Computed values

Calculations on monoclinic AuGeAs2 (space group C2/m, #12) (at 5 GPa) with DFT (r2SCAN) yield a lowest zone-center optical phonon frequency (negative if imaginary) of 64.23 cm-1.
With Boltzmann equation in r²SCAN+U, with W's mass set to 48, we obtain for tetragonal MgGeWO6 (space group P4_2nm, #102) (temperature: 300, mass of: W, mass: 48.0) an off-diagonal fraction of the phonon thermal conductivity at 300 K in an r2SCAN+U BTE calculation with the mass of one atomic species changed of 5.41 %, a relative contribution of four-phonon processes to the scattering of heat-carrying modes at 300 K, from the r²SCAN+U Boltzmann transport equation with the atomic mass of one element modified of 3.4 %, a phonon mean free path at 50% cumulative lattice thermal conductivity at 300 K (BTE, r2SCAN+U, one element's mass changed) of 52.9 nm, a r²SCAN+U phonon BTE thermal conductivity in the a direction at 300 K with a modified mass for one atomic species of 12.52 W/(m·K), a κ_lat,b(300 K) from r²SCAN+U BTE calculations with the mass of one atomic species changed of 12.52 W/(m·K) and a lattice thermal conductivity along the c axis at 300 K (BTE, r2SCAN+U, one element's mass altered) of 10.56 W/(m·K).
Calculations on Fr2MoAuI6 (space group Fm-3m) with DFT-PBEsol yield a V/N of 37.8 A^3/atom.
Calculations on hexagonal NbAu2 intermetallic (space group P6/mmm, #191) with r²SCAN-L yield an E_f of -0.09 eV per atom.
Calculations on a dilute Al solute in TiSi2-type titanium digermanide with DFT (r2SCAN) (remark: it replaces Ge) yield a dissolution energy at saturation of 0.08 eV and a change in volume on solute incorporation of 0.8 Å³ per solute atom.
With DFT (r2SCAN), we obtain for monoclinic Y2ON (space group C2/c, #15) a mean Y Bader volume of 13.6 Å³, a mean O Bader volume of 13.9 Å³ and a mean N Bader volume of 15.7 Å³.
With DFT (r2SCAN), we obtain for tetragonal LaPdZnGe2 (lanthanum palladium zinc germanide) (space group I-4m2, #119) ((110) in-plane biaxial strain of +1%) a V/N of 19.6 A^3/atom.
With r²SCAN shifted to the HSE06 gap, we obtain for Hf2ZrNi4Bi2Sb2 (space group I-42m) a calculated optical absorption onset relative to Eg of 0.44 eV, an optical absorption edge at 10 μm⁻¹ (direct transitions only) of 1.62 eV, an α_dir(589 nm) of 42 per μm and an ideal solar cell efficiency for a 0.5 μm thick absorber with direct absorption only of 17.9 %.
With DFT (r2SCAN), we obtain for the (001) surface of CeRu2P2 (space group I4/mmm) (ending in half a plane of Ce over P) an atom-projected moment m of the Ce atoms closest to the surface of 0.98 μ_B.
Calculations on rhombohedral Ba6Lu2W3O18 (barium lutetium tungsten oxide) (space group R-3m, #166) (T/K = 300) with DFT (r2SCAN) yield an a-axis lattice thermal conductivity of 2.9 W/(m·K), a κL,b of 2.9 W/(m·K) and a κ_lat (c axis) of 1.9 W/(m·K).
With r²SCAN+U, we obtain for triclinic MgVSiO5 (space group P1, #1) a valence-band hole effective mass at an angle of 5° to a of 3.4 m0 and a hole effective mass mh* at 20° from the b* axis of 23 m0.
Calculations on RbAlAsH (space group P63mc) with hybrid DFT (HSE06) yield a V/N of 23.3 A^3/atom.